Simulation summary

crystal; symmetry; theory; total spin moment per formula unit [μB]
LaSbSiO₆; P6̄c2; hybrid DFT (HSE06); 0.00
Cs₂GeI₄; Fmm2; r2SCAN+rVV10; 0.00
NiPSe₃; C2/m; r2SCAN+rVV10; 0.00
Rb₂Mn₂CoO₄; C2/c; DFT (r2SCAN); 0.00